Calculated properties

According to hybrid DFT (HSE06), Ag2Au3Sc5O10 in C2/m, monoclinic has a calculated band gap E_g of 3.1 eV.
According to hybrid DFT (HSE06), BeZn3Se2STe in Cm, monoclinic has a lowest optical-branch frequency at the BZ center (negative for an imaginary mode) of 72.45 1/cm.
According to r²SCAN+U+rVV10 shifted to the HSE06 gap, CsTlCoCl6 in C2, monoclinic has a RI at 589 nm (along c) of 1.79, a n_a(589 nm) of 1.83 and a refractive index n along [010] at λ = 589 nm of 1.84.
According to DFT (r2SCAN), Zr3Fe2Ge4 in C2/m, monoclinic has a mean Bader basin volume V_Bader of Zr of 14.8 Å3, a mean Bader basin volume V_Bader of Fe of 13.3 Å3 and a mean Bader basin volume V_Bader of Ge of 20.0 Å3.
According to DFT (r2SCAN), Gd(SeO4)F in Pnma, orthorhombic has a formation energy from the elements of -2.2 eV/atom.
According to DFT (r2SCAN), ScCu4Cd in F-43m has a calculated band gap E_g of 0.0 eV.
According to DFT (r2SCAN), TiAuZn6 in P4/mmm, tetragonal has a real dielectric function ε_1(633 nm) of 1.4 and an imaginary part of the dielectric constant at a wavelength of 633 nm of 29.
At the r²SCAN+rVV10 level, tellurium (Te) in R-3m, rhombohedral shows a ρλ figure of merit along the worst transport axis of 7.24 ×10⁻¹⁶ Ω m².
According to DFT (r2SCAN), 121Sb Mössbauer spectroscopy of Cu2SbTe in P-6m2, hexagonal has a δ(Sb) relative to InSb of -2.14 mm/s, an e²qQ for Sb of -2.59 mm/s, a V_zz(Sb) of 5.92 ×10²¹ V/m² and an EFG asymmetry parameter η at the Sb site of 0.00.
At the DFT (r2SCAN) level, Nb3GeB in Cmcm, orthorhombic shows a Nb-4d N(E_F) per eV per Nb atom of 0.46, a Ge-4s N(E_F) per eV per Ge atom of 0.004, a Ge-4p N(E_F) per eV per Ge atom of 0.059 and a B-2p N(E_F) per eV per B atom of 0.092.
According to DFT (r2SCAN), InAsTe3 in R3m, rhombohedral has a formation energy from the elements of -0.2 eV/atom.
At the DFT (r2SCAN) level, K2Li2TiS4 in P4_2/mcm, tetragonal shows a formation energy from the elements of -1.6 eV/atom.
According to LAK, Mn5Ni in Amm2, orthorhombic has an electronic density of states near the Fermi level (within about 0.2 eV) of 1.232 states/eV per atom.
At the r²SCAN+rVV10 with HSE06 band edges level, Si replacing Ga in BaGaAlTe4 in P4/nbm, tetragonal (in the growth that favours it most) shows a formation energy in the +1 charge state with the Fermi level at the valence band maximum of -0.69 eV, a formation energy in the 0 charge state with the Fermi level at the valence band maximum of 0.85 eV and a formation energy in the -1 charge state with the Fermi level at the valence band maximum of 2.69 eV.
At the r²SCAN with HSE06 band edges level, Ge replacing Ta in B-tantala shows a ZPL of the conduction-band-to-defect transition (initial charge state 0) of 3.65 eV and a mean phonon energy E_ph for capture of an electron by the 0 charge state of 65 meV.
According to DFT (r2SCAN), ScZrFe4 in F-43m, cubic has a shortest Fe–Fe bond length of 2.49 Å, a first-neighbor distance r(Sc–Fe) of 2.93 Å and a first-neighbor distance r(Zr–Fe) of 2.93 Å.
According to DFT (r2SCAN), the neutral Sb vacancy in valentinite (antimony(III) oxide) (Sb-rich) has a ΔE_f without atomic relaxation of 8.10 eV and a change in net magnetic moment of 1 μ_B.
At the r²SCAN with HSE06 band edges level, largely disordered AgNi on amorphous HfO2 (remark: a learned potential made the glass; doubtful) shows a Schottky barrier height for holes of 3.684 eV.
According to DFT (r2SCAN), Ba2MgB6O12 (10-11) in R-3, rhombohedral (O termination above O and 2 B, from the bulk band edges) has a valence band maximum below the vacuum level of 7.0 eV.
At the DFT (r2SCAN) level, Ca3Cu4Ge4 in Immm, orthorhombic shows a plasma energy of 3.80 eV, a Fermi-surface rms average of v_F of 4.73 ×10⁵ m/s, a ρ·λ of 17.4 ×10⁻¹⁶ Ω m², a minimum plasma energy ħω_p of 3.42 eV, a largest principal value of ω_p of 4.30 eV and a resistivity scaling figure of merit ρλ for the best axis of 13.9 ×10⁻¹⁶ Ω m².
At the r²SCAN+U level, Sr2Pb2HoCu3O8 in P4/mmm (remark: 4f levels left out) shows a formation energy relative to the convex hull of 16 meV per atom, a ρ_calc of 7.81 g/cc, a net moment of the non-4f electrons of 0.00 μB per formula unit and an energy of formation including the spin-orbit interaction of -1.974 eV/atom.
According to r²SCAN+rVV10, Pb2Sn3Se6 in C2/m, monoclinic has an optical absorption per unit volume of a small spherical particle in water between 400 and 700 nm of 7.8 μm²/μm³ and an optical absorption per unit volume of a small spherical particle in water between 700 and 1350 nm of 3.0 μm²/μm³.
According to DFT (r2SCAN), V4Ga2CN in P-3m1 has an atomic volume of 12 Å³ per atom.
At the DFT (r2SCAN) level, swedenborgite (NaBe4SbO7) (at 600 K) shows a 3rd-order/2nd-order force ratio in percent for thermal displacements with classical statistics of 18 and a tunnelling contribution as a percentage of thermal conductivity of 12.